Q: What does r2SCAN meta-GGA give for the (0001) surface plane of Ni5O15Sb4 in P-3 (remark: on (0001), O next to Ni, H to O)?
A: The energy of H2O's fragments side by side in r2SCAN is -0.12 eV.